Compound, Space group, Method, Result
La4Fe3CoSn4N4, I-42m, PBEsol, unit cell volume 569.2 Å³; number of formula units Z 2
AgSnGaF6, P312, SevenNet-0 (machine-learned potential), unit cell volume (Z = 1) 143.1 Å³
Sr4Cd4SiGe3, I4mm, HISS+SOC, unit cell volume 627.6 Å³; number of formula units Z 2
Ba13Bi11O36, P-1, r2SCAN, unit cell volume 1004 Å³; number of formula units Z 1
MoNiSi2, Pmn21, PBE, unit cell volume (Z = 2) 102.7 Å³
Li2BaCdAs2, Pmc21, r2SCAN, unit cell volume (Z = 2) 281.4 Å³; volume per atom 23.45 Å³
Sc(OH)2Br, Pcca, r2SCAN+rVV10, unit cell volume (Z = 4) 338.2 Å³
MnFeVO5, Cmc21, r2SCAN+U, unit cell volume 841.0 Å³; number of formula units Z 8
Cs2RbCuF6, Fm-3m, r2SCAN+U, unit cell volume 757.2 Å³; number of formula units Z 4; volume per atom 18.93 Å³
K2ZnCdSTe2, Cm, PBEsol, unit cell volume (14 atoms) 430.5 Å³; volume per atom 30.75 Å³
Li2Ga2SeTe3, C2, revPBE0+SOC, unit cell volume 462.2 Å³; number of formula units Z 2; volume per atom 28.89 Å³
AgNa2BiBr6, R3, r2SCAN, unit cell volume (hexagonal axes) 920.6 Å³; number of formula units Z 3; volume per atom 30.69 Å³